According to vdW-DF3-opt1, SrCaGe2N2 in P2_1/m (2 + 2 superlattice) has a formation energy of -0.81 eV per atom.